r2SCAN+U+rVV10 predicts that NaMn5Br12 (space group C2/m) has a volume of the conventional unit cell (36 atoms) of 974.9 Å³.